First-principles data

Formula, Space group, Case, Functional, Result
YTeSe, Cmcm, -, r2SCAN+rVV10, net magnetic moment 0.00 μB/atom
HfSSe, P3m1, ε_biax = +2% in the (0001) plane, rVV10, lowest optical phonon at the zone centre (negative if imaginary) 14.64 cm⁻¹